First-principles data

[r2SCAN] Fe5Al4Si (P4/mmm), species: H2O: negative of the reaction energy for H₂O uptake = 2.95 eV per molecule, H₂O mass uptake (step 1) = 7.9 %